Calculated properties

Calculations on strontium thioaluminate (I422, No. 97) with PBEsol yield a min. optical phonon freq. at Γ (imag. as negative) of 60.91 cm-1, an average high-frequency dielectric constant of 4.851, an average lattice thermal conductivity at room temperature of 3.758 W/m·K, a lattice contribution to the thermal conductivity normal to the c axis at room temperature of 1.899 W/m·K, a c-axis lattice thermal conductivity at room temperature of 7.475 W/m·K and a lattice thermal conductivity (κ_xx + κ_yy + κ_zz)/3 at room temperature with one isotope per element of 3.785 W/m·K.
With MACE-MPA-0 (machine-learned potential), we obtain for IrPdZnGa (F-43m) a min. optical phonon freq. at Γ (imag. as negative) of 126.6 cm-1.
Calculations on lithium aluminate (I-42d, No. 122) with MACE-MPA-0+D3(BJ) (machine-learned potential) yield a min. optical phonon freq. at Γ (imag. as negative) of 287.5 cm-1.
Calculations on the titanium oxide Ti6O (P-31m, No. 162) (+2% equibiaxial strain in (11-20), other strain components zero) with r2SCAN yield a min. optical phonon freq. at Γ (imag. as negative) of 147.6 cm-1.
With PBEsol, we obtain for intermetallic LiBa2AgBi2 (P-6m2, No. 187) a min. optical phonon freq. at Γ (imag. as negative) of 33.70 cm-1.
Calculations on the niobium aluminum carbide Nb2AlC (R-3m, No. 166) with PET-MAD-S 1.6 (machine-learned potential) yield a min. optical phonon freq. at Γ (imag. as negative) of 174.2 cm-1.
Calculations on intermetallic EuLaZn3In (P3m1, No. 156) with HSE06 yield a min. optical phonon freq. at Γ (imag. as negative) of 56.95 cm-1.
With SevenNet-0 (machine-learned potential), we obtain for the lead indium oxide Pb3InO (Pm-3m, No. 221) a min. optical phonon freq. at Γ (imag. as negative) of -129.7 cm-1.
With SevenNet-0 (machine-learned potential), we obtain for intermetallic ScPdNi4 (F-43m, No. 216) a min. optical phonon freq. at Γ (imag. as negative) of 82.34 cm-1.
Calculations on the platinum telluride PtTe (R3m, No. 160) with optB88-vdW yield a min. optical phonon freq. at Γ (imag. as negative) of 73.10 cm-1.
With MACE-MPA-0 (machine-learned potential), we obtain for ordered Cd0.25Mg0.75O (P-4m2, No. 115) a min. optical phonon freq. at Γ (imag. as negative) of 85.33 cm-1.
Calculations on intermetallic Ni2CuIn (Pmmm, No. 47) with PBEsol yield a min. optical phonon freq. at Γ (imag. as negative) of 131.6 cm-1.
With PBEsol, we obtain for ordered Sn0.4Ge0.2Si0.4 (R-3m, No. 166) (ε_biax = +1.6% in the (0001) plane) a min. optical phonon freq. at Γ (imag. as negative) of 30.28 cm-1.
Calculations on TiPd3 (I4/mmm) with PET-OMat-S (machine-learned potential) yield a min. optical phonon freq. at Γ (imag. as negative) of 126.5 cm-1.
Calculations on Cr2Mn3Al (P4/mmm) with MACE-MPA-0 (machine-learned potential) yield a min. optical phonon freq. at Γ (imag. as negative) of 121.6 cm-1.
With SOGGA, we obtain for K2S2O5 (P21/m) (-2.25% biaxial strain in the (001) plane) a min. optical phonon freq. at Γ (imag. as negative) of 50.50 cm-1.